With r2SCAN+rVV10, we obtain for amorphous germanium-antimony-tellurium-selenium (12 at.% Ge, 21 at.% Sb, 17 at.% Te and 50 at.% Se) (remark: a learned potential made the glass) a density of 5.031 g/cm³, a Young's modulus of 19.086 GPa, a mean coordination of 2.533, a mean bond length of 2.580 Å and a formation energy of -0.135 eV/atom.
With r2SCAN+rVV10, we obtain for RuPSe (space group P21/c) a density of 7.17 g/cm³ and a cohesive energy of 4.87 eV/atom. As measured, it has a density of 7.14 g/cm³ (arsenopyrite type, 298 K, X-ray density).
Calculations on VNaF₆ (space group C2/m) with r2SCAN meta-GGA yield a quadrupole coupling size (V) of 0.086 MHz and a highest NQR line (V) of 0.018 MHz.
With r2SCAN meta-GGA, we obtain for InSc₂N (space group P6₃/mmc) (in the unit cell of Y₂InN) a density of states within about 0.2 eV of the Fermi level of 0.646 states/eV per atom.
With r2SCAN meta-GGA, we obtain for CoYC (space group P4₂/mmc) (T/K = 300) a cubic forces at classical thermal displacements percent of harmonic of 15, a four phonon percent of heat carrying phonons scattering of 10 and a tunnelling percent of conductivity of 1.
With DFT (PBEsol), we obtain for Mo₂W₃ (space group Fmmm) (+0.75% axial strain in the [001] direction) a density of states within about 0.2 eV of the Fermi level of 0.537 states/eV per atom and a uniaxial stress, positive in tension of 2.716 GPa.
With r2SCAN+U, we obtain for IrCoLaO₆ (space group P312) (T/K = 300) a frequency below which heat is carried (50%) of 67 cm-1 and a frequency below which heat is carried (90%) of 218 cm-1.
Calculations on Ag₄Pd₂La₃ (space group C2/m) with r2SCAN meta-GGA yield a states at the Fermi level of 0.63 per eV per atom.
With r2SCAN+rVV10, we obtain for Sn₂BaO₃ (space group Pca2₁) a calculated band gap of 1.51 eV.
Calculations on the (0001) face of barium manganese niobate (Ba₃MnNb₂O₉) (space group P-3m1) (a half-occupied layer of Mn termination above Ba) with r2SCAN+U yield an outer atoms move out from slab middle (Mn) of -0.43 Å.
Calculations on Pd₂MgTe (space group P4/mmm) with r2SCAN meta-GGA yield an absorption of a small sphere in water (400 to 700 nm) of 18 μm²/μm³ and an absorption of a small sphere in water (700 to 1350 nm) of 9.6 μm²/μm³.
With a hydrogen-like model (on r2SCAN's band mass), we obtain for an interstitial fluorine atom in Ag₃SbS₄ (space group Pmn2₁) (remark: a hydrogen-like estimate) a defect's acceptor level, above the valence-band top of 0.09 eV and a defect's deepest level, from the nearer band edge of 0.09 eV.
Calculations on CuNiI4 (space group C2) with r2SCAN+U+rVV10 yield a sizes of spin moments (with spin-orbit coupling, Cu) of 0.32 μB and a sizes of spin moments (with spin-orbit coupling, Ni) of 1.53 μB.
With r2SCAN+rVV10, we obtain for WTlNaS₄ (space group P2₁/m) an energy above hull of 25 meV/atom, a cohesive energy of 4.22 eV/atom, a density of 4.85 g/cm³ and a formation energy with spin-orbit coupling of -0.737 eV/atom.
With r2SCAN with spin–orbit coupling, we obtain for CaBeF4 (space group I41/amd) a valence spin splitting of 0.00 meV, a valence spin splitting coefficient α of 0.00 eV Å, a conduction spin splitting of 0.00 meV and a conduction spin splitting coefficient α of 0.00 eV Å.
Calculations on a (111)-oriented Ti₂BN surface (space group Cmcm) with r2SCAN+rVV10 yield a work function of 3.67 eV.
Calculations on a-Al-Si-O (cation ratio Al:Si = 59:41) with r2SCAN meta-GGA (remark: a learned potential made the glass) yield a static dielectric constant of 6.331.
Calculations on NaSrAs (space group P-62m) with r2SCAN+rVV10 and r2SCAN (remark: signs depend on the cell's orientation) yield a piezoelectric strain coefficient (d11) of -1.8 pC/N.
Calculations on Zn₂Ni₃Ba (space group P6/mmm) with HSE06 hybrid DFT yield a density of states within about 0.4 eV of the Fermi level of 0.309 states/eV per atom.
Calculations on an oxygen interstitial in Th₂NaK₃O₆ (space group C2/c) with HSE06 hybrid DFT (remark: further charges may be stable) yield a transition level above valence band (0/-2) of 3.20 eV and a transition level below conduction band (0/-2) of 2.07 eV.
Calculations on electrons as charge carriers in ZrHfMg₂N₄ (space group P2/m) with HSE06 with spin–orbit coupling yield a Seebeck coefficient at 600 K (doping 1e+18 per cm³) of -578 μV/K, a Seebeck coefficient at 600 K (doping 1e+19 per cm³) of -381 μV/K, a Seebeck coefficient at 600 K (doping 1e+20 per cm³) of -194 μV/K and a Seebeck coefficient at 600 K (doping 1e+21 per cm³) of -60 μV/K.
Calculations on free holes in carobbiite (potassium fluoride) with HSE06 with spin–orbit coupling (remark: The holes are so heavy that they may hop rather than move in bands, which the calculation assumes) yield a highest power factor over relaxation time (300 K) of 42 ×10¹⁰ W/(m K² s), a highest power factor over relaxation time (600 K) of 53 ×10¹⁰ W/(m K² s) and a highest power factor over relaxation time (900 K) of 50 ×10¹⁰ W/(m K² s).
Calculations on Pd3CuAu2In6 (space group R-3) with r2SCAN meta-GGA yield a lowest optical phonon at the zone centre (negative if imaginary) of 44.34 cm⁻¹.
With PBEsol+SOC, we obtain for SnRh₂Cr (space group I4/mmm) a density of states within about 0.4 eV of the Fermi level of 0.632 states/eV per atom, a largest spin moment on one atom of 2.768 μB and a largest orbital moment on one atom, in size of 0.001 μB.
Calculations on Sr3Ag2 (space group R-3) with r2SCAN meta-GGA yield a bulk modulus of 23 GPa.
Calculations on C₆H₂Cl₂INO₂ (space group Pnma) with r2SCAN+rVV10 yield an energy above hull of 486 meV/atom, a cohesive energy of 4.69 eV/atom, a density of 2.50 g/cm³ and a formation energy with spin-orbit coupling of -0.015 eV/atom.
Calculations on hexagonal Ti₃Al(0001) with an orthorhombic Pd₃Te₂(021) overlayer with r2SCAN+rVV10 yield a shortest distance across of 2.41 Å and a contact potential of 0.39 eV.
Calculations on Cu4BrCl5 (space group Pmmn) with r2SCAN+U yield a Curie Weiss temperature of 65 K.
Calculations on ZnNa₂Ge₂Se₆ (space group I4/mcm) with HSE06 hybrid DFT yield a calculated band gap of 2.23 eV. Experiment gives ZnNa2Ge2Se6 (tetragonal) a band gap of 2.36 eV.
With r2SCAN meta-GGA, we obtain for Au₄Mg₂Y₃ (space group Amm2) a mean Bader basin volume (Y) of 16.2 Å³, a mean Bader basin volume (Mg) of 7.4 Å³ and a mean Bader basin volume (Au) of 33.9 Å³.
Calculations on cubic antiperovskite Ca₃SbN with r2SCAN+rVV10 yield a lattice thermal conductivity in its best direction at 300 K by the Boltzmann equation in r2SCAN of 7.04 W/(m K).
Calculations on tetragonal LaCuOS(001) with a cubic Fe₄N(100) overlayer with r2SCAN+rVV10 (remark: this method failed a lab check: work of separation) yield a work of separation of 2.05 J/m².